Calculated properties

amorphous 70HfO<sub>2</sub>·30BaO was studied in r2SCAN (remark: a learned potential made the glass), where its static dielectric constant equals 16.0.

Within r2SCAN, Ca3LaRh2 (C2/m) is found to have a states at the Fermi level per eV per atom of its element (Ca 3d) of 0.38, a states at the Fermi level per eV per atom of its element (La 5d) of 0.60, a states at the Fermi level per eV per atom of its element (La 4f) of 0.055 and a states at the Fermi level per eV per atom of its element (Rh 4d) of 0.26.

Within r2SCAN with spin–orbit coupling, orthorhombic AlZnFe<sub>4</sub> (Cmcm) is found to have a magnetic anisotropy constant of 0.39 MJ/m³, a magnetic anisotropy energy of 0.045 meV per magnetic atom, a magnetic anisotropy field of 0.61 T, a magnetic hardness parameter of 0.44, a bound on the energy product of 474 kJ/m³ and a spin magnetisation of 1.58 T.

Within r2SCAN, rhombohedral B<sub>2</sub>PSb (R3m) (+4.5% equibiaxial strain in (11-20)) is found to have a strain normal to the (11-20) plane of -1.078 %.

Within a dielectric-dependent hybrid with spin–orbit coupling, SrTiO3/CaHfO3 on SrTiO3(001) (remark: this method failed a lab check: barrier for electrons) is found to have an electron barrier from the first layer into the second of 2.59 eV.

CdCrF6 (R-3) was studied in r2SCAN with spin–orbit coupling, where its spin magnetisation equals 0.22 T.

Electrons in Sr3GeO (Imma) was studied in r2SCAN with spin–orbit coupling (remark: The undoped crystal's own electrons and holes change the coefficient by 10 μV/K or more up to 10¹⁸ per cm³ at 600 K and up to 10¹⁹ at 900 K, and the second set's often at heavier doping and lower temperature too. Those values hang on the gap, and on giving electrons and holes the same relaxation time. r2SCAN usually makes a gap too narrow. HSE06 gives these bands a gap of 0.56 eV), where its highest power factor over relaxation time (300 K) equals 4.5 ×10¹⁰ W/(m K² s), its highest power factor over relaxation time (600 K) equals 12 ×10¹⁰ W/(m K² s) and its highest power factor over relaxation time (900 K) equals 20 ×10¹⁰ W/(m K² s).

monoclinic SnNa<sub>4</sub>O<sub>3</sub> (Cc) was studied in r2SCAN, where its powder d equals 6.01 pm/V, its largest d with pump and harmonic polarised alike equals 14.3 pm/V and its Miller ratio equals 0.392 pm/V.